[r2SCAN] triclinic Cu4Au3Ga4 [P1]: formation energy = -0.05 eV/atom
[r2SCAN+rVV10] GaTeSe2 [P1]: energy above hull = 104 meV/atom, cohesive energy = 3.08 eV/atom, density = 5.15 g/cm³, formation energy with spin-orbit coupling = -0.339 eV/atom